DFT results

Task: estimate the B3LYP result for chalcopyrite-type CuPN2.
Answer: calculated bandgap 3.9 eV

Q: What does r2SCAN give for rhombohedral Y2Ir2Zn15 in No. 166?
A: The Drude plasma frequency is 3.28 eV, the √⟨v_F²⟩ is 4.64 ×10⁵ m/s, the product of electrical resistivity ρ and carrier mean free path λ is 22.9 ×10⁻¹⁶ Ω m², the smallest intraband plasma frequency is 3.12 eV, the highest plasma frequency ωp in any direction is 3.57 eV and the ρλ along the most favorable axis is 20.3 ×10⁻¹⁶ Ω m².

Task: estimate the r2SCAN result for Ca3LaPt2 in Pmc21.
Answer: bulk resistivity times mean free path along the axis where the product is largest 42.6 ×10⁻¹⁶ Ω m²

Task: estimate the r2SCAN + spin-orbit coupling result for electrons in SmBi in Fm-3m (remark: The undoped crystal's own electrons and holes change the coefficient by 10 μV/K or more up to 10²¹ per cm³ at 300 K, up to 10²¹ at 600 K and up to 10²¹ at 900 K, and the second set's often at heavier doping and lower temperature too. Those values hang on the overlap, and on giving electrons and holes the same relaxation time. r2SCAN can close a real gap. In the DFT code and without spin-orbit coupling, HSE06 gives these bands no gap).
Answer: absolute Seebeck coefficient S(T = 600 K) at doping level N = 1e+18 cm⁻³ -17 μV K⁻¹, absolute Seebeck coefficient S(T = 600 K) at doping level N = 1e+19 cm⁻³ -17 μV K⁻¹, absolute Seebeck coefficient S(T = 600 K) at doping level N = 1e+20 cm⁻³ -17 μV K⁻¹ and absolute Seebeck coefficient S(T = 600 K) at doping level N = 1e+21 cm⁻³ -20 μV K⁻¹

Q: What does r2SCAN give for cubic BiRhTe in No. 198?
A: The largest thickness-shear coupling k² is 0.4 %, the highest transverse thin-film piezoelectric coefficient e31,f is 0.33 C/m² and the maximum energy harvesting figure of merit is 0.3 GPa.

Task: estimate the AM05 result for tetragonal AgCuSc2Se4 in No. 121 (+1.5% strain along the [001] axis, no transverse cell relaxation).
Answer: strain-induced change in total energy 0.985 meV/atom and uniaxial stress (+ tensile, − compressive) 0.920 GPa

Task: estimate the PBEsol result for tetragonal MgGa2S4 in No. 111.
Answer: elastic stiffness constant C33 61.48 GPa, elastic stiffness constant C44 25.81 GPa, Poisson's ratio (Hill) 0.293, vL (polycrystal) 4.946 km s⁻¹, polycrystalline transverse sound velocity 2.679 km s⁻¹ and Debye temperature (elastic) 319.9 K

Q: What does r2SCAN give for Hf7SiO16 in P1?
A: The number of 5d electrons per hafnium atom in filled states is 1.7, the band center ε_5d − E_VBM of occupied Hf states is -3.39 eV, the number of 3p electrons per silicon atom in filled states is 0.9, the band center ε_3p − E_VBM of occupied Si states is -4.50 eV, the number of 2p electrons per oxygen atom in filled states is 5.0 and the band center ε_2p − E_VBM of occupied O states is -2.43 eV.

Task: estimate the HSE06 result for tetragonal PtAlTeO6 in No. 102.
Answer: calculated band gap including spin-orbit coupling 0.00 eV

Task: estimate the r2SCAN result for Na2PdF6 in P321.
Answer: effective electron mass in the c direction 39 m_0

Task: estimate the Boltzmann equation in r2SCAN result for cubic Gd3AlO in No. 221.
Answer: off-diagonal fraction κOD/κL at 300 K (BTE, r2SCAN) 1.00 % and mean relative phonon linewidth at 300 K (BTE, r2SCAN) 0.80 %

Task: estimate the r2SCAN+rVV10 result for orthorhombic CCl3F in No. 61.
Answer: shortest C–F distance 1.34 Å and shortest C–Cl distance 1.77 Å

Q: What does r2SCAN give for tetragonal LaBi2O4F in No. 123?
A: The formation energy relative to the convex hull is 89 meV/atom, the energy of cohesion is 4.86 eV atom⁻¹, the mass density is 7.99 g cm⁻³ and the formation energy per atom including spin-orbit coupling is -2.163 eV atom⁻¹.

Q: What does r2SCAN give for amorphous Fe65B23Co12 (remark: a learned potential made the glass)?
A: The ρ is 7.444 g cm⁻³, the average CN is 12.16, the average bond length is 2.445 Å and the ΔE_form is 0.006 eV atom⁻¹.

Task: estimate the r2SCAN-L result for monoclinic Ti6Al3CN2 in No. 12 (remark: doubtful: it includes the strain energy of another functional's geometry).
Answer: enthalpy of formation -1.0 eV atom⁻¹

Q: What does PET-OMAD-S (machine-learned potential) give for monoclinic KNaIn2I3Br in No. 6?
A: The polycrystalline transverse sound velocity is 1.196 km s⁻¹ and the Debye temperature (elastic) is 118.9 K.

Q: What does r2SCAN + spin-orbit coupling give for cubic MgCd3Se4 in No. 215?
A: The intrinsic thermopower at 900 K with a scattering rate proportional to the density of states is -820 μV K⁻¹.

Q: What does r2SCAN shifted to the HSE06 gap give for rhombohedral NaDySeS in No. 160 (remark: 4f levels left out)?
A: The direct absorption edge (α = 1 μm⁻¹) is 3.74 eV, the calculated excess of the optical onset over the energy gap is 0.93 eV, the direct absorption edge (α = 10 μm⁻¹) is 3.84 eV, the linear absorption coefficient (direct transitions, 589 nm) is 0.00 per μm and the theoretical maximum power conversion efficiency of a 0.5 μm thick solar cell from direct absorption is 0.3 %.

Task: estimate the r2SCAN+D4 result for monoclinic C6N6O3 in No. 4 (under 4 GPa pressure).
Answer: electron band mass 2.13 m_0

Task: estimate the r2SCAN result for MgAu(SeO3)2 in C2/m.
Answer: Néel temperature 50 K, magnetic transition temperature (MFA) 190 K, Curie–Weiss temperature -195 K, width of the magnon spectrum 99 meV and largest spin-wave velocity 77 km s⁻¹

Q: What does r2SCAN+rVV10 give for orthorhombic PrYbSe3 in No. 63 (at 300 kelvin)?
A: The lattice thermal conductivity κL in the a direction is 3.4 W/mK, the phonon thermal conductivity along b is 1.5 W/mK and the lattice thermal conductivity κl in the c direction is 1.7 W/mK.

Task: estimate the r2SCAN result for protoenstatite (MgSiO3).
Answer: calculated bandgap 5.5 eV
Experimentally, MgSiO3 (enstatite, Pbca) has a band gap of 8.8 eV (300 K, normal-incidence specular reflectance).

Task: estimate the r2SCAN+rVV10 with HSE06 band edges result for the Pt3Sn (111)/monolayer Bi2Se3 contact (remark: this method failed a lab check: a barrier's change between two contacts, against spectra).
Answer: Schottky barrier height for holes 1.464 eV

Task: estimate the PET-OMat-S (machine-learned potential) result for In3SbSe2 in Immm (at 0.5 GPa).
Answer: lowest optical phonon frequency at Γ (imaginary shown as negative) 20.16 cm^-1

Q: What does MACE-MPA-0 (machine-learned potential) give for rhombohedral NbTaCo3Ir in No. 160?
A: The volume is 14 Å^3/atom.

Task: estimate the r2SCAN result for orthorhombic SrRh2Ge in No. 63.
Answer: elastic modulus c11 153 GPa, elastic modulus c12 79.6 GPa, elastic modulus c13 69.3 GPa, elastic modulus c22 178 GPa, elastic modulus c23 109 GPa and elastic modulus c33 177 GPa

Q: What does r2SCAN give for rhombohedral Y4Ag3In in No. 166?
A: The elastic shear modulus is 25.8 GPa, the Young's modulus of elasticity is 68.9 GPa, the Poisson coefficient is 0.33, the mass density is 6.70 g cm⁻³, the K is 69.2 GPa and the universal anisotropic index is 0.82.

Task: estimate the mBEEF result for the (110) surface of MgMnAu2 in P4/mmm (6.8 Å film).
Answer: electronic density of states near the Fermi level (within about 0.2 eV) 0.368 states/eV per atom and max. atomic spin moment ms 4.324 μ_B

Task: estimate the r2SCAN result for KCu4(AsO4)3 in C2/c.
Answer: electron effective mass at 8° from the normal to the bc plane 4.5 m_0

Q: What does SOGGA give for LaZnSi2 in P21/m (remark: doubtful: it includes the strain energy of another functional's geometry)?
A: The enthalpy of formation is -0.6 eV atom⁻¹.

Q: What does r2SCAN + spin-orbit coupling give for negative charge carriers (e⁻) in orthorhombic BaLa2MgO5 in No. 71?
A: The absolute Seebeck coefficient S(T = 900 K) at doping level N = 1e+18 cm⁻³ is -656 μV K⁻¹, the absolute Seebeck coefficient S(T = 900 K) at doping level N = 1e+19 cm⁻³ is -458 μV K⁻¹, the absolute Seebeck coefficient S(T = 900 K) at doping level N = 1e+20 cm⁻³ is -266 μV K⁻¹ and the absolute Seebeck coefficient S(T = 900 K) at doping level N = 1e+21 cm⁻³ is -107 μV K⁻¹.

Q: What does r2SCAN shifted to the HSE06 gap give for CaPbTi2O6 in Amm2?
A: The direct absorption edge (α = 1 μm⁻¹) is 4.07 eV, the calculated excess of the optical onset over the energy gap is 0.36 eV, the direct absorption edge (α = 10 μm⁻¹) is 4.55 eV, the linear absorption coefficient (direct transitions, 589 nm) is 0.00 per μm and the theoretical maximum power conversion efficiency of a 0.5 μm thick solar cell from direct absorption is 0.1 %.